When gallium nitride with an amorphous Zr₀.₇Ta₀.₃O₂.₁₅ overlayer is calculated with r2SCAN with hybrid band edges (remark: a learned potential made the glass; this method failed a lab check: barrier for electrons), the electron barrier is 1.433 eV.

When RbAlPH (space group P6₃mc) is calculated with AM05, the mean electron effective mass is 0.41 m_e.

When In₂SnTeO₈ (space group Cmmm) is calculated with DFT (r2SCAN), the mean on site force constant (In) is 286 N/m, the mean on site force constant (Sn) is 393 N/m, the mean on site force constant (Te) is 686 N/m and the mean on site force constant (O) is 233 N/m.

When SrY₂Pt₉ (space group R3̄m) is calculated with DFT (r2SCAN), the states at Fermi level with spin-orbit coupling is 0.66 per eV per atom.

We ran hybrid DFT (HSE06) on K3PmTm2O6 (space group C2/m) (remark: 4f levels left out) and found that its theoretical least direct gap is 5.57 eV.

We ran r2SCAN+rVV10 on BaLaAgSe₃ (space group Pnma) and found that its energy above hull is 26 meV/atom, its cohesive energy is 4.79 eV/atom and its density is 6.19 g/cm³.

We ran r2SCAN+rVV10 on CsAuS (space group Cmcm) (at 300 K) and found that its median free path (heat carriers) is 8.5 nm, its median speed (heat carriers) is 1.4 km/s and its median lifetime (heat carriers) is 5.9 ps.

We ran optB88-vdW on CaAgCl4 (space group I4/mcm) and found that its theoretical band gap is 0.00 eV.